With r²SCAN, we obtain for Sc4Pt5Cu (P4/mmm) a mean Bader effective charge Q_B of Sc of 1.68 e, a mean Bader effective charge Q_B of Pt of -1.38 e and a mean Bader effective charge Q_B of Cu of 0.21 e. Calculations on tetragonal PrOs2Si2 (I4/mmm, No. 139) with r²SCAN yield a CIELAB lightness of 69, a CIELAB red-green coordinate a* of 0.00, a CIELAB b* of 2 and a chroma (C*_ab) of 2. With r2SCAN shifted to the HSE06 gap, we obtain for orthorhombic La2NCl2F (Ibam, No. 72) a refractive index at 589 nm for light polarized along a of 2.07, a n_b(589 nm) of 2.09 and a refractive index along the c axis at 589 nm of 2.14. With HSE, we obtain for nitrogen substituting for sulfur in olivine-type Ca2SiS4 (crystallographic site 4c, frac. coords. [0.05, 0.25, 0.72]) a (+2/+1) charge transition level above the VBM of 0.35 eV, a (+2/+1) charge transition level below the CBM of 3.90 eV, a (+1/0) charge transition level above the VBM of 0.63 eV, a (+1/0) charge transition level below the CBM of 3.62 eV, a (0/-1) charge transition level above the VBM of 1.09 eV and a (0/-1) charge transition level below the CBM of 3.16 eV. With GGA-PBEsol, we obtain for cubic Hf4N (Pm-3m, No. 221) (-1.5% axial strain in the [001] direction) a minimum optical phonon frequency ω_min at the Γ point (imaginary modes negative) of 119.4 cm⁻¹. As measured, LiSrAlF6 (P-31c) has an optical gap of 10.4 eV (optical absorption edge). Calculations on colquiriite-type LiSrAlF6 with HSE yield a calculated minimum direct band gap of 9.79 eV and a calculated band gap with SOC of 9.75 eV. With HSE06+BSE, we obtain for AgBC4PN3 (R3m) (-1.2% uniaxial strain along [11-20]) a lowest direct exciton binding energy of 2.845 eV and a lowest bright exciton energy of 3.633 eV. With r²SCAN, we obtain for the (0001) surface of BaPtTeO6 (P312) (ending in half a plane of Ba over 3 O) a shift of the outer Ba atoms toward the vacuum, relative to the slab midplane of -0.43 angstrom. Calculations on rhombohedral Cs3Y2Br9 (R-3c, No. 167) with r2SCAN+SOC yield a valence-band spin splitting of 0.00 meV, a spin-splitting parameter α of the valence band of 0.00 eV Å, a conduction-electron spin splitting of 0.00 meV and a conduction band spin splitting parameter α_c of 0.00 eV Å. Calculations on NaZr2AsTe2 (R-3m) with r²SCAN yield a minimum optical phonon frequency ω_min at the Γ point (imaginary modes negative) of 76.34 cm⁻¹. Calculations on the AuSc/a-HfSiO4 interface with r²SCAN (remark: a learned potential made the glass) yield an electrode work function (WF) after interface cleavage of 3.087 eV and a work of separation with slabs frozen at the interface geometry of 2.264 J m⁻². Calculations on triclinic C8H11Cl3CuN4O3 (P-1, No. 2) with r2SCAN+rVV10 yield a saturation magnetization of 0.036 T. With r2SCAN+rVV10 with HSE06 band edges, we obtain for a sulfur-on-selenium antisite in rhombohedral Cd5SeS4 (R3m, No. 160) (at the chemical potential limit most favorable to the defect) a midgap formation energy of -0.08 eV. With mBEEF, we obtain for tetragonal NbWRu6Si4 (I4/mmm, No. 139) a N(E) within ~0.4 eV of E_F of 0.442 states/eV per atom. With r2SCAN+rVV10, we obtain for CsCuUTe4 (P21/m) a number of 5p electrons per cesium atom in filled states of 6.0, an occupied Cs 5p band centre relative to E_F of -8.66 eV, a number of 3d electrons per copper atom in filled states of 9.7, an occupied Cu 3d band centre relative to E_F of -2.54 eV, a number of 6d electrons per uranium atom in filled states of 2.6 and a number of 5f electrons per uranium atom in filled states of 2.9. Calculations on CuMn2(AsO4)2 (P-1) with r2SCAN+U yield a magnitude of e²qQ/h at the Mn site of 28.5 MHz, a highest Mn NQR frequency of 8.40 MHz, a V_zz(As) of -4.69 ×10²¹ V/m², an EFG asymmetry parameter η at the As site of 0.42, a magnitude of e²qQ/h at the As site of 35.3 MHz and a highest As NQR frequency of 18.2 MHz.